Computed values

[r2SCAN meta-GGA] Sr2PdAuN (P4/mmm): net magnetization = 0.00 μB/atom
[r2SCAN meta-GGA] Nb4O5 (P4_2/nmc, No. 137), (110) surface plane: surface formation energy = 1.86 J m⁻²
[r2SCAN meta-GGA] NaCuCdF6 (P-31c): Cu 3d orbital occupancy per atom = 8.7, occupied Cu 3d band center relative to the valence band maximum = -3.09 eV, Cd 4d orbital occupancy per atom = 9.9, occupied Cd 4d band center relative to the valence band maximum = -4.80 eV, F 2p orbital occupancy per atom = 5.7, occupied F 2p band center relative to the valence band maximum = -1.85 eV
[r2SCAN meta-GGA] ScZr3Sn2 (P-4m2, No. 115), Mössbauer signal from 119Sn nuclei: Sn Mössbauer shift δ (w.r.t. CaSnO3 or SnO2) = 1.66 mm/s, quadrupolar splitting for Sn = 0.29 mm/s, EFG tensor eigenvalue V_zz for Sn = -3.43 ×10²¹ V/m², η of the EFG at Sn = 0.15
[r2SCAN and PBEsol+U] MnZrS3 (P21/m): ε(0) = 20.4
[MACE-MPA-0 (machine-learned potential)] Hf4SnC2Se (P-6m2): lowest zone-center optical phonon frequency (negative if imaginary) = 58.67 cm⁻¹
[r2SCAN meta-GGA] ordered In0.875Al0.125As (F-43m, No. 216): EPC constant λ at a p-type doping level of 0.1 holes/atom (r2SCAN) = 0.29, ω_log (r2SCAN, 0.1 holes/atom) = 11.1 meV, r2SCAN superconducting transition temperature from anisotropic theory with 0.1 holes per atom = 0.0 K, SC transition temperature (r2SCAN, hole-doped, 0.1 h⁺/atom) = 0.0 K
[r2SCAN meta-GGA] Zn6Fe10S21 (P1, No. 1): atomic volume = 20.6 Å³ per atom
[HSE06 hybrid DFT] Ca4PoTe3 (Pm-3m, No. 221): formation energy per atom = -1.77 eV/atom
[r2SCAN meta-GGA] LaPd2Al3 (P6/mmm, No. 191): frequency-pressure slope of the highest phonon mode = 7.0 cm-1/GPa, mode Grüneisen parameter γ of the highest optical phonon = 1.97, lowest mode Grüneisen parameter γ_i, excluding modes below 50 cm-1 = 0.17, K_0 = 112 GPa
[r2SCAN with HSE06 band edges] CaMg2As2 (P-3m1, No. 164), magnesium self-interstitial, in the growth that favours it most (remark: further charges may be stable): defect formation energy at mid-gap = 1.39 eV
[r2SCAN meta-GGA] ordered TaGa0.75Al0.25 (Pmm2, No. 25), +1.5% uniaxial strain along [001], other dimensions held: electronic density of states near the Fermi level (within about 0.2 eV) = 0.226 states/eV per atom, strain energy per atom = 3.372 meV/atom, uniaxial normal stress (compression negative) = 4.250 GPa
[the study of a defect (r2SCAN+rVV10, against HSE06's band edges)] indium(III) phosphide, beryllium replacing indium: defect formation energy E_f (E_F at midgap, most favorable chemical potentials) = 0.58 eV
[r2SCAN with spin–orbit coupling] ReP3 (Pnma, No. 62), conduction-band electrons (remark: The undoped crystal's own electrons and holes change the coefficient by 10 μV/K or more up to 10¹⁹ per cm³ at 300 K, up to 10²⁰ at 600 K and up to 10²⁰ at 900 K, and the second set's often at heavier doping and lower temperature too. Those values hang on the gap, and on giving electrons and holes the same relaxation time. r2SCAN usually makes a gap too narrow): maximum power factor per unit relaxation time (PF/τ) at 300 K = 24 ×10¹⁰ W/(m K² s), maximum power factor per unit relaxation time (PF/τ) at 600 K = 50 ×10¹⁰ W/(m K² s), maximum power factor per unit relaxation time (PF/τ) at 900 K = 70 ×10¹⁰ W/(m K² s)
[r2SCAN+U+rVV10] Rb2WBr4F2 (C2/m): formation energy per atom = -1.84 eV/atom
[HSE06 hybrid DFT] Ca2CuFeO3S (P4/nmm) (remark: doubtful): computed E_g = 0.68 eV
[PET-OMat-S (machine-learned potential)] LiHg2AlSe4 (I-42m, No. 121): Hill shear modulus = 15.93 GPa, Young's modulus (Voigt–Reuss–Hill average) = 41.91 GPa, elastic stiffness c11 = 52.22 GPa, elastic stiffness c12 = 29.54 GPa, elastic stiffness c13 = 32.04 GPa, elastic stiffness c33 = 48.77 GPa
[r2SCAN meta-GGA] ScZnSb2 (Cm, No. 8): bulk resistivity times mean free path along the axis where the product is largest = 30.6 ×10⁻¹⁶ Ω m²
[r2SCAN+rVV10] Na2SnCl4 (Fmm2): rigidity modulus = 9 GPa, E = 24 GPa
[r2SCAN meta-GGA] 4H-zinc(II) sulfide (P6_3mc, No. 186), boron replacing zinc (site 2 of 2), 1 in 16 (remark: doubtful: the moment doesn't fit the electron count, so bands are partly filled on this k-mesh): net μ_spin per cell = 0.667 μ_B, max. atomic spin moment m_s = 0.135 μ_B
[r2SCAN meta-GGA] Rb3AgF4 (Pmn2_1, No. 31): E_hull = 38 meV/atom, cohesive energy of the solid = 3.49 eV/atom, D_calc = 4.44 g/cm^3
[HSE06 hybrid DFT] RuFeSi (Cmcm, No. 63): electronic density of states near the Fermi level (within about 0.4 eV) = 0.372 states/eV per atom, spin polarization near the Fermi level = -38.48 %, max. atomic spin moment m_s = 3.124 μ_B
[r2SCAN+rVV10] RbTl2TcBr8 (P2/m, No. 10): ⟨q_Bader⟩(Rb) = 0.86 e, ⟨q_Bader⟩(Tl) = 0.76 e, ⟨q_Bader⟩(Tc) = 1.40 e, ⟨q_Bader⟩(Br) = -0.47 e
[r2SCAN meta-GGA] Ti5NbC4 (C2/m, No. 12), isolated Cu solute atom: E_sol(Cu) = 1.38 eV, solution energy of Cu at the solubility limit = 1.42 eV, relaxation volume of the Cu solute = 9.2 Å3, change in heat of solution ΔH_sol on going from the elemental reference to saturation = 0.04 eV
[r2SCAN meta-GGA] Remeika phase Nd3Co4Sn13 (Pm-3n, No. 223): rigidity modulus = 48.3 GPa, E = 123 GPa, transverse contraction ratio = 0.27, D_calc = 8.36 g/cm^3, bulk modulus = 87.9 GPa, Ranganathan–Ostoja-Starzewski anisotropy index = 0.02
[r2SCAN meta-GGA] Ca4RuO6 (R-3c, No. 167), (10-11) surface plane, Ca-terminated, with O beneath, from the bulk band edges: surface EA = 2.54 eV
[PBEsol+DMFT] KBa3Nb4O12 (P4/mmm, No. 123), neutral vacancy on the barium sublattice (site 3 of 3), 40-atom cell: largest long-lived d-shell local moment in the paramagnetic state = 0.144 μ_B, maximum short-time (τ = 0) d-shell moment = 1.424 μ_B
[r2SCAN meta-GGA] ScNiGe (Pnma, No. 62), neutral vacancy on the germanium sublattice, Ge-rich: ΔE_f = 3.35 eV
[r2SCAN+rVV10] CsCl-type thallous bromide (Pm-3m, No. 221): Tl 6s orbital occupancy per atom = 1.9, occupied Tl 6s band center relative to the valence band maximum = -3.88 eV, Tl 6p orbital occupancy per atom = 0.9, Br 4p orbital occupancy per atom = 5.4, occupied Br 4p band center relative to the valence band maximum = -1.70 eV
[r2SCAN meta-GGA] palladium(II) sulfate (C2/c, No. 15): elastic tensor component C44 = 14.5 GPa, elastic tensor component C55 = 39.5 GPa, elastic tensor component C66 = 22.8 GPa, elastic tensor component C15 = -22.4 GPa, elastic tensor component C25 = 6.5 GPa, elastic tensor component C35 = -27.1 GPa
[r2SCAN meta-GGA] TaCr5 (Cmmm, No. 65): atomic volume = 12.5 Å³ per atom
[r2SCAN+rVV10] K2NpSnS4 (P2/m, No. 10): E_hull = 13 meV/atom, cohesive energy of the solid = 4.26 eV/atom, D_calc = 4.39 g/cm^3, DFT+SOC formation energy = -1.435 eV/atom